Computed values

DFT (r2SCAN) predicts that ZrTi2Co2 [I4/mmm] has a shear modulus of 48.1 GPa, a Young's modulus of 131 GPa, a Poisson ratio of 0.36, a density of 6.47 g/cm³, a hydrostatic bulk modulus of 155 GPa and a universal anisotropy index of 0.38. DFT (r2SCAN) predicts that MgZnO2 [R-3m] (temperature: 300 K) has a median free path (heat carriers) of 15 nm, a median speed (heat carriers) of 4.1 km/s and a median lifetime (heat carriers) of 4.3 ps.